Computed values

DFT (r2SCAN) gives intermetallic YMgRh$_4$In$_2$ (space group P4/mmm) an electron occupation of the 5p subshell per indium atom of 2.2 and a band center ε_5p − E$_F$ of occupied In states of -3.14 eV.
r2SCAN+U gives ZnNiGeO$_4$ (space group P4$_1$22) an electron occupation of the 3d subshell per zinc atom of 9.9, a normalized first moment of the occupied Zn 3d projected density of states about the VBM of -4.69 eV, an electron occupation of the 3d subshell per nickel atom of 8.2, a normalized first moment of the occupied Ni 3d projected density of states about the VBM of -2.31 eV, an electron occupation of the 4s subshell per germanium atom of 0.6 and a normalized first moment of the occupied Ge 4s projected density of states about the VBM of -8.11 eV.
DFT (r2SCAN) gives silver zinc aluminum fluoride (AgZnAlF$_6$) (space group P$\bar{3}$1c) an electron occupation of the 2p subshell per fluorine atom of 5.7 and a normalized first moment of the occupied F 2p projected density of states about the VBM of -4.55 eV.
DFT (r2SCAN) gives intermetallic Ti$_4$Mo$_3$Ir (space group Pmmm) an electron occupation of the 3d subshell per titanium atom of 2.8, a band center ε_3d − E$_F$ of occupied Ti states of -1.67 eV, an electron occupation of the 4d subshell per molybdenum atom of 5.5, a band center ε_4d − E$_F$ of occupied Mo states of -1.72 eV, an electron occupation of the 5d subshell per iridium atom of 7.9 and a band center ε_5d − E$_F$ of occupied Ir states of -3.41 eV.
DFT (r2SCAN) predicts that SrPt2SnSi (space group P4/nmm) has an electron occupation of the 5d subshell per platinum atom of 9.1, a band center ε_5d − E$_F$ of occupied Pt states of -3.78 eV, an electron occupation of the 5s subshell per tin atom of 1.5, a band center ε_5s − E$_F$ of occupied Sn states of -7.75 eV, an electron occupation of the 5p subshell per tin atom of 2.9 and a band center ε_5p − E$_F$ of occupied Sn states of -3.51 eV.
r2SCAN+rVV10 gives BaCuSb$_2$Te$_4$ (space group Cmcm) an electron occupation of the 5p subshell per barium atom of 6.0, a band center ε_5p − E$_F$ of occupied Ba states of -14.39 eV, an electron occupation of the 3d subshell per copper atom of 9.8, a band center ε_3d − E$_F$ of occupied Cu states of -2.87 eV, an electron occupation of the 5s subshell per antimony atom of 1.9 and a band center ε_5s − E$_F$ of occupied Sb states of -9.37 eV.
DFT (r2SCAN) predicts that intermetallic Ca$_3$Pt$_3$Tl$_2$Pb (space group Amm2) has an electron occupation of the 5d subshell per platinum atom of 9.3, a band center ε_5d − E$_F$ of occupied Pt states of -2.91 eV, an electron occupation of the 6s subshell per thallium atom of 1.6, a band center ε_6s − E$_F$ of occupied Tl states of -6.74 eV, an electron occupation of the 6p subshell per thallium atom of 2.3 and a band center ε_6p − E$_F$ of occupied Tl states of -2.62 eV.
DFT (r2SCAN) gives Ag$_3$SbBr$_2$F$_6$ (space group C2/m) an electron occupation of the 4p subshell per bromine atom of 5.5, a normalized first moment of the occupied Br 4p projected density of states about the VBM of -2.51 eV, an electron occupation of the 2p subshell per fluorine atom of 5.6 and a normalized first moment of the occupied F 2p projected density of states about the VBM of -5.01 eV.
DFT (r2SCAN) predicts that Li$_6$BrCl$_5$ (space group C2/m) has an electron occupation of the 4p subshell per bromine atom of 5.7, a normalized first moment of the occupied Br 4p projected density of states about the VBM of -0.93 eV, an electron occupation of the 3p subshell per chlorine atom of 5.8 and a normalized first moment of the occupied Cl 3p projected density of states about the VBM of -1.63 eV.
r2SCAN+rVV10 predicts that intermetallic Sr$_8$ZnBi$_5$ (space group I$\bar{4}$) has an electron occupation of the 3d subshell per zinc atom of 10, a band center ε_3d − E$_F$ of occupied Zn states of -7.74 eV, an electron occupation of the 6s subshell per bismuth atom of 1.8, a band center ε_6s − E$_F$ of occupied Bi states of -10.27 eV, an electron occupation of the 6p subshell per bismuth atom of 4.9 and a band center ε_6p − E$_F$ of occupied Bi states of -1.68 eV.
DFT (r2SCAN) predicts that intermetallic Mg$_{17}$GaAl$_{11}$ (space group Cm) has an electron occupation of the 4s subshell per gallium atom of 1.4, a band center ε_4s − E$_F$ of occupied Ga states of -6.41 eV, an electron occupation of the 4p subshell per gallium atom of 3.1, a band center ε_4p − E$_F$ of occupied Ga states of -3.25 eV, an electron occupation of the 3p subshell per aluminum atom of 3.0 and a band center ε_3p − E$_F$ of occupied Al states of -3.24 eV.
DFT (r2SCAN) predicts that intermetallic Mg$_4$Cu$_2$Ga$_5$ (space group P2/m) has an electron occupation of the 3d subshell per copper atom of 9.8, a band center ε_3d − E$_F$ of occupied Cu states of -3.48 eV, an electron occupation of the 4s subshell per gallium atom of 1.3, a band center ε_4s − E$_F$ of occupied Ga states of -6.23 eV, an electron occupation of the 4p subshell per gallium atom of 2.6 and a band center ε_4p − E$_F$ of occupied Ga states of -3.41 eV.
r2SCAN+rVV10 predicts that Na$_2$YSbSe$_4$ (space group P2/m) has an electron occupation of the 4d subshell per yttrium atom of 1.8, an electron occupation of the 5s subshell per antimony atom of 2.0, a normalized first moment of the occupied Sb 5s projected density of states about the VBM of -8.02 eV, an electron occupation of the 5p subshell per antimony atom of 2.3, an electron occupation of the 4p subshell per selenium atom of 4.8 and a normalized first moment of the occupied Se 4p projected density of states about the VBM of -2.30 eV.
r2SCAN+rVV10 predicts that manganese zirconium selenide (MnZrSe$_3$) (space group P2$_1$/m) has an electron occupation of the 3d subshell per manganese atom of 5.3, a normalized first moment of the occupied Mn 3d projected density of states about the VBM of -3.07 eV, an electron occupation of the 4d subshell per zirconium atom of 2.7, an electron occupation of the 4p subshell per selenium atom of 4.7 and a normalized first moment of the occupied Se 4p projected density of states about the VBM of -2.97 eV.
DFT (r2SCAN) predicts that intermetallic YPtIn$_6$ (space group P4/mmm) has an electron occupation of the 4d subshell per yttrium atom of 1.9, a band center ε_4d − E$_F$ of occupied Y states of -2.15 eV, an electron occupation of the 5d subshell per platinum atom of 9.0, a band center ε_5d − E$_F$ of occupied Pt states of -3.94 eV, an electron occupation of the 5s subshell per indium atom of 1.0 and a band center ε_5s − E$_F$ of occupied In states of -6.34 eV.
DFT (r2SCAN) predicts that intermetallic TiTaSn$_4$ (space group I4/mcm) has an electron occupation of the 3d subshell per titanium atom of 2.8, a band center ε_3d − E$_F$ of occupied Ti states of -1.38 eV, an electron occupation of the 5d subshell per tantalum atom of 4.3, a band center ε_5d − E$_F$ of occupied Ta states of -1.82 eV, an electron occupation of the 5s subshell per tin atom of 1.4 and a band center ε_5s − E$_F$ of occupied Sn states of -7.12 eV.
DFT (r2SCAN) predicts that intermetallic YNi$_4$Zn$_8$ (space group I4/mmm) has an electron occupation of the 4d subshell per yttrium atom of 2.7, a band center ε_4d − E$_F$ of occupied Y states of -2.65 eV, an electron occupation of the 3d subshell per nickel atom of 9.0, a band center ε_3d − E$_F$ of occupied Ni states of -1.81 eV, an electron occupation of the 3d subshell per zinc atom of 10 and a band center ε_3d − E$_F$ of occupied Zn states of -7.48 eV.
DFT (r2SCAN) gives intermetallic YScCuIn (space group F$\bar{4}$3m) an electron occupation of the 4d subshell per yttrium atom of 2.3, a band center ε_4d − E$_F$ of occupied Y states of -2.10 eV, an electron occupation of the 3d subshell per scandium atom of 1.7, a band center ε_3d − E$_F$ of occupied Sc states of -1.65 eV, an electron occupation of the 3d subshell per copper atom of 9.7 and a band center ε_3d − E$_F$ of occupied Cu states of -2.91 eV.
DFT (r2SCAN) predicts that Pd2AuTe3 (space group P-3m1) has an electron occupation of the 5p subshell per tellurium atom of 4.1 and a band center ε_5p − E$_F$ of occupied Te states of -3.12 eV.
DFT (r2SCAN) predicts that lanthanum rhodium carbide (La$_6$Rh$_3$C) (space group P2$_1$/c) has an electron occupation of the 2p subshell per carbon atom of 3.1 and a band center ε_2p − E$_F$ of occupied C states of -1.69 eV.
DFT (r2SCAN) gives GdRu4B4 (space group I41/acd) an electron occupation of the 5d subshell per gadolinium atom of 2.0, a band center ε_5d − E$_F$ of occupied Gd states of -3.00 eV, an electron occupation of the 4f subshell per gadolinium atom of 7.1, a band center ε_4f − E$_F$ of occupied Gd states of -4.35 eV, an electron occupation of the 4d subshell per ruthenium atom of 7.2 and a band center ε_4d − E$_F$ of occupied Ru states of -2.80 eV.
DFT (r2SCAN) predicts that La$_2$AsO$_2$ (space group I4/mmm) has an electron occupation of the 5d subshell per lanthanum atom of 1.3, a band center ε_5d − E$_F$ of occupied La states of -3.30 eV, an electron occupation of the 4f subshell per lanthanum atom of 0.2, a band center ε_4f − E$_F$ of occupied La states of -2.63 eV, an electron occupation of the 4s subshell per arsenic atom of 1.7 and a band center ε_4s − E$_F$ of occupied As states of -9.42 eV.
r2SCAN+rVV10 predicts that K$_2$ICl (space group R$\bar{3}$m) has an electron occupation of the 3p subshell per potassium atom of 6.0, a normalized first moment of the occupied K 3p projected density of states about the VBM of -12.33 eV, an electron occupation of the 5p subshell per iodine atom of 5.7, a normalized first moment of the occupied I 5p projected density of states about the VBM of -0.66 eV, an electron occupation of the 3p subshell per chlorine atom of 5.8 and a normalized first moment of the occupied Cl 3p projected density of states about the VBM of -1.84 eV.
DFT (r2SCAN) predicts that intermetallic Ti$_4$Mn (space group I4/m) has an electron occupation of the 3d subshell per titanium atom of 3.0, a band center ε_3d − E$_F$ of occupied Ti states of -1.41 eV, an electron occupation of the 3d subshell per manganese atom of 6.1 and a band center ε_3d − E$_F$ of occupied Mn states of -1.55 eV.
DFT (r2SCAN) predicts that hafnium copper germanide (Hf$_4$CuGe$_4$) (space group C2/m) has an electron occupation of the 4p subshell per germanium atom of 3.0 and a band center ε_4p − E$_F$ of occupied Ge states of -3.87 eV.
DFT (r2SCAN) gives intermetallic ScZr$_2$Fe (space group Imm2) an electron occupation of the 3d subshell per scandium atom of 1.9, a band center ε_3d − E$_F$ of occupied Sc states of -1.43 eV, an electron occupation of the 4d subshell per zirconium atom of 3.2, a band center ε_4d − E$_F$ of occupied Zr states of -1.65 eV, an electron occupation of the 3d subshell per iron atom of 6.9 and a band center ε_3d − E$_F$ of occupied Fe states of -1.75 eV.
DFT (r2SCAN) gives Ca2Ag2Sn (space group C2/c) an electron occupation of the 4d subshell per silver atom of 9.9, a band center ε_4d − E$_F$ of occupied Ag states of -5.35 eV, an electron occupation of the 5s subshell per tin atom of 1.7, a band center ε_5s − E$_F$ of occupied Sn states of -7.56 eV, an electron occupation of the 5p subshell per tin atom of 4.0 and a band center ε_5p − E$_F$ of occupied Sn states of -2.28 eV.
DFT (r2SCAN) predicts that scandium zirconium tin carbide (Sc$_4$Zr$_2$Sn$_3$C$_3$) (space group C2/c) has an electron occupation of the 3d subshell per scandium atom of 1.8, an electron occupation of the 4d subshell per zirconium atom of 2.9, an electron occupation of the 5s subshell per tin atom of 1.5, a band center ε_5s − E$_F$ of occupied Sn states of -7.16 eV, an electron occupation of the 5p subshell per tin atom of 2.9 and a band center ε_5p − E$_F$ of occupied Sn states of -2.48 eV.
DFT (r2SCAN) predicts that intermetallic Y$_2$RhIrGa$_2$ (space group Pmc2$_1$) has an electron occupation of the 4d subshell per yttrium atom of 2.0, a band center ε_4d − E$_F$ of occupied Y states of -2.46 eV, an electron occupation of the 4d subshell per rhodium atom of 8.4, a band center ε_4d − E$_F$ of occupied Rh states of -2.42 eV, an electron occupation of the 5d subshell per iridium atom of 8.1 and a band center ε_5d − E$_F$ of occupied Ir states of -2.62 eV.
DFT (r2SCAN) gives niobium technetium oxide (NbTcO$_4$) (space group I4$_1$md) an electron occupation of the 4d subshell per niobium atom of 2.7, a normalized first moment of the occupied Nb 4d projected density of states about the VBM of -5.03 eV, an electron occupation of the 4d subshell per technetium atom of 5.0, a normalized first moment of the occupied Tc 4d projected density of states about the VBM of -3.19 eV, an electron occupation of the 2p subshell per oxygen atom of 4.9 and a normalized first moment of the occupied O 2p projected density of states about the VBM of -4.80 eV.
DFT (r2SCAN) predicts that CaRh2Zn3 (space group P6/mmm) has an electron occupation of the 4d subshell per rhodium atom of 8.9, a band center ε_4d − E$_F$ of occupied Rh states of -1.96 eV, an electron occupation of the 3d subshell per zinc atom of 10 and a band center ε_3d − E$_F$ of occupied Zn states of -7.15 eV.
DFT (r2SCAN) predicts that K$_2$Ca(TeO$_3$)$_2$ (space group R$\bar{3}$m) has an electron occupation of the 3p subshell per potassium atom of 6.0, a normalized first moment of the occupied K 3p projected density of states about the VBM of -11.92 eV, an electron occupation of the 5s subshell per tellurium atom of 1.2, a normalized first moment of the occupied Te 5s projected density of states about the VBM of -7.82 eV, an electron occupation of the 5p subshell per tellurium atom of 2.0 and a normalized first moment of the occupied Te 5p projected density of states about the VBM of -3.76 eV.